DFT results

Au$_2$Ag$_3$Ca$_4$ [P$\bar{3}$m1, #164] / r²SCAN / unscreened plasma energy of free electrons 4.26 eV / least unscreened plasma energy over polarisations 3.91 eV / lowest plasmon 3.79 eV / width of clear window above plasmon 0.00 eV / plasmonic quality −ε1/ε2 at 633 nm 1.0 / sunlight absorbed by an opaque piece 30 %
Mo$_3$Ti$_5$ [Pmm2, #25] / r²SCAN / unscreened plasma energy of free electrons 4.47 eV / least unscreened plasma energy over polarisations 3.44 eV / lowest plasmon 11.22 eV / plasmonic quality −ε1/ε2 at 633 nm 0.04 / sunlight absorbed by an opaque piece 37 % / daylight through a 10 nm film 19 %
In$_2$RhBa [Cmcm, #63] / r²SCAN / unscreened plasma energy of free electrons 3.86 eV / least unscreened plasma energy over polarisations 2.98 eV / lowest plasmon 10.73 eV / plasmonic quality −ε1/ε2 at 633 nm 0.22 / sunlight absorbed by an opaque piece 43 % / daylight through a 10 nm film 36 %
MgSc$_3$O [Pmmm, #47] / r²SCAN / unscreened plasma energy of free electrons 3.14 eV / least unscreened plasma energy over polarisations 2.34 eV / lowest plasmon 8.60 eV / plasmonic quality −ε1/ε2 at 633 nm 0.33 / sunlight absorbed by an opaque piece 45 % / daylight through a 10 nm film 34 %
Zn$_3$PtRh$_2$Mg$_3$ [P$\bar{6}$2m, #189] / r²SCAN / unscreened plasma energy of free electrons 5.05 eV / least unscreened plasma energy over polarisations 4.95 eV / lowest plasmon 10.72 eV / plasmonic quality −ε1/ε2 at 633 nm 0.28 / sunlight absorbed by an opaque piece 38 % / daylight through a 10 nm film 30 %
In$_2$Te$_3$ (indium sesquitelluride) [P$\bar{3}$m1, #164] / r2SCAN+rVV10 / unscreened plasma energy of free electrons 2.74 eV / least unscreened plasma energy over polarisations 2.54 eV / lowest plasmon 14.68 eV / sunlight absorbed by an opaque piece 62 % / daylight through a 10 nm film 28 % / width of hyperbolic range 0.00 eV
LuAg4 [I4/m] / r²SCAN / unscreened plasma energy of free electrons 5.02 eV / least unscreened plasma energy over polarisations 4.96 eV / lowest plasmon 10.08 eV / plasmonic quality −ε1/ε2 at 633 nm 0.37 / sunlight absorbed by an opaque piece 38 % / daylight through a 10 nm film 23 %
ZnPt$_2$PdSc$_2$ [Ibam, #72] / r²SCAN / unscreened plasma energy of free electrons 3.12 eV / least unscreened plasma energy over polarisations 2.47 eV / lowest plasmon 11.11 eV / plasmonic quality −ε1/ε2 at 633 nm 0.09 / sunlight absorbed by an opaque piece 40 % / daylight through a 10 nm film 21 %
CoMn$_3$W$_2$ [R$\bar{3}$m, #166] / r²SCAN / unscreened plasma energy of free electrons 3.37 eV / lowest plasmon 22.21 eV / sunlight absorbed by an opaque piece 39 % / daylight through a 10 nm film 13 % / mean interband ε2 from 800 to 2500 nm 48
Pd$_3$Rh$_2$Fe$_4$ [P$\bar{3}$m1, #164] / r²SCAN / unscreened plasma energy of free electrons 5.18 eV / least unscreened plasma energy over polarisations 5.12 eV / plasmonic quality −ε1/ε2 at 633 nm 0.06 / sunlight absorbed by an opaque piece 38 % / daylight through a 10 nm film 17 % / width of hyperbolic range 0.00 eV
Pd$_2$PTe$_2$ [P6$_3$/mmc, #194] / r2SCAN+rVV10 / unscreened plasma energy of free electrons 5.02 eV / least unscreened plasma energy over polarisations 4.88 eV / lowest plasmon 18.55 eV / plasmonic quality −ε1/ε2 at 633 nm 0.56 / sunlight absorbed by an opaque piece 26 % / daylight through a 10 nm film 23 %
Au$_2$Ag$_3$Ca$_3$ [P$\bar{6}$2m, #189] / r²SCAN / unscreened plasma energy of free electrons 4.64 eV / least unscreened plasma energy over polarisations 4.39 eV / lowest plasmon 9.00 eV / plasmonic quality −ε1/ε2 at 633 nm 1.2 / sunlight absorbed by an opaque piece 31 % / daylight through a 10 nm film 44 %
PtNbTiHf [P4mm, #99] / r²SCAN / unscreened plasma energy of free electrons 5.38 eV / least unscreened plasma energy over polarisations 4.23 eV / lowest plasmon 13.07 eV / plasmonic quality −ε1/ε2 at 633 nm 0.35 / sunlight absorbed by an opaque piece 35 % / daylight through a 10 nm film 23 %
Ru$_2$TaZr [P4/mmm, #123] / r²SCAN / unscreened plasma energy of free electrons 5.30 eV / lowest plasmon 13.00 eV / sunlight absorbed by an opaque piece 44 % / daylight through a 10 nm film 19 % / width of hyperbolic range 0.00 eV / mean interband ε2 from 800 to 2500 nm 27
Fe$_6$Ge$_2$B [P$\bar{6}$2m, #189] / r²SCAN / unscreened plasma energy of free electrons 3.26 eV / least unscreened plasma energy over polarisations 3.12 eV / lowest plasmon 21.11 eV / plasmonic quality −ε1/ε2 at 633 nm 0.08 / sunlight absorbed by an opaque piece 40 % / daylight through a 10 nm film 19 %
Ta6NiSn2 [P-62m] / r²SCAN / unscreened plasma energy of free electrons 2.51 eV / least unscreened plasma energy over polarisations 1.98 eV / lowest plasmon 19.45 eV / sunlight absorbed by an opaque piece 44 % / daylight through a 10 nm film 19 % / width of hyperbolic range 0.00 eV